First-principles data

We ran PBEsol on cubic perovskite potassium magnesium hydride (KMgH3) and found that its lowest zone-center optical phonon frequency (negative if imaginary) is 189.2 1/cm, its coefficient of linear expansion at 300 K averaged over the three principal axes is 18.77 ×10⁻⁶ K⁻¹, its Grüneisen parameter at 300 K is 1.094, its heat capacity C_p at 300 K is 73.70 J/(mol K) and its entropy (298.15 K) is 72.25 J/(mol K).
We ran PET-OMAD-S (machine-learned potential) on TiSnS4 in I-4 and found that its lowest zone-center optical phonon frequency (negative if imaginary) is 75.23 1/cm, its coefficient of linear expansion at 300 K averaged over the three principal axes is 25.39 ×10⁻⁶ K⁻¹, its Grüneisen parameter at 300 K is 0.578, its heat capacity C_p at 300 K is 135.60 J/(mol K) and its entropy (298.15 K) is 201.96 J/(mol K).
We ran PBEsol on cubic rhodium ditelluride (RhTe2) in Pa-3, No. 205 and found that its lowest zone-center optical phonon frequency (negative if imaginary) is 65.79 1/cm, its coefficient of linear expansion at 300 K averaged over the three principal axes is 8.505 ×10⁻⁶ K⁻¹, its Grüneisen parameter at 300 K is 1.582, its heat capacity C_p at 300 K is 74.22 J/(mol K) and its entropy (298.15 K) is 114.27 J/(mol K).
We ran PBEsol on rhombohedral barium fluorosilicate (BaSiF6) in R-3m, No. 166 and found that its lowest zone-center optical phonon frequency (negative if imaginary) is 11.45 1/cm, its coefficient of linear expansion at 300 K averaged over the three principal axes is 19.31 ×10⁻⁶ K⁻¹, its in-plane (⊥ c) coefficient of linear thermal expansion at 300 K is 15.32 ×10⁻⁶ K⁻¹, its linear expansion coefficient α_∥c at 300 K is 27.28 ×10⁻⁶ K⁻¹, its Grüneisen parameter at 300 K is 1.410 and its heat capacity C_p at 300 K is 159.68 J/(mol K).
We ran PET-OMAD-S (machine-learned potential) on Hf2TiC3 in P-3m1 and found that its lowest zone-center optical phonon frequency (negative if imaginary) is 115.5 1/cm, its coefficient of linear expansion at 300 K averaged over the three principal axes is 6.904 ×10⁻⁶ K⁻¹, its in-plane (⊥ c) coefficient of linear thermal expansion at 300 K is 5.903 ×10⁻⁶ K⁻¹, its linear expansion coefficient α_∥c at 300 K is 8.905 ×10⁻⁶ K⁻¹, its Grüneisen parameter at 300 K is 1.776 and its heat capacity C_p at 300 K is 112.32 J/(mol K).
We ran PBEsol on antifluorite lithium sulfide (Li2S) and found that its lowest zone-center optical phonon frequency (negative if imaginary) is 335.0 1/cm, its coefficient of linear expansion at 300 K averaged over the three principal axes is 22.17 ×10⁻⁶ K⁻¹, its Grüneisen parameter at 300 K is 1.222, its heat capacity C_p at 300 K is 63.96 J/(mol K) and its entropy (298.15 K) is 59.25 J/(mol K). Measurements on it find a standard entropy of 61 J/(mol K) (298 K).
When delafossite copper indium oxide (CuInO2) in R-3m, No. 166 (P = 1.5 GPa) is calculated with PBEsol, the lowest zone-center optical phonon frequency (negative if imaginary) is 124.7 1/cm, the coefficient of linear expansion at 300 K averaged over the three principal axes is 3.552 ×10⁻⁶ K⁻¹, the in-plane (⊥ c) coefficient of linear thermal expansion at 300 K is 4.388 ×10⁻⁶ K⁻¹, the linear expansion coefficient α_∥c at 300 K is 1.880 ×10⁻⁶ K⁻¹, the Grüneisen parameter at 300 K is 0.578 and the heat capacity C_p at 300 K is 80.36 J/(mol K).
We ran PBEsol on tetragonal silver indium sulfide (AgInS2) and found that its lowest zone-center optical phonon frequency (negative if imaginary) is 31.80 1/cm, its coefficient of linear expansion at 300 K averaged over the three principal axes is 2.981 ×10⁻⁶ K⁻¹, its Grüneisen parameter at 300 K is 0.351, its heat capacity C_p at 300 K is 92.56 J/(mol K) and its entropy (298.15 K) is 150.52 J/(mol K).